DFT (r2SCAN) run on NNbO (space group Fdd2, #43) finished: O quadrupolar coupling constant CQ (absolute value) = 2.07 MHz, highest NQR transition frequency for O = 0.578 MHz, EFG Vzz (N) = 1.43 ×10²¹ V/m², EFG asymmetry parameter η at the N site = 0.68, N quadrupolar coupling constant CQ (absolute value) = 0.707 MHz, highest NQR transition frequency for N = 0.650 MHz
DFT (r2SCAN) run on BaMgTl (space group P4/nmm) finished: Mg quadrupolar coupling constant CQ (absolute value) = 0.729 MHz, highest NQR transition frequency for Mg = 0.219 MHz, EFG Vzz (Tl) = 7.16 ×10²¹ V/m², EFG asymmetry parameter η at the Tl site = 0.00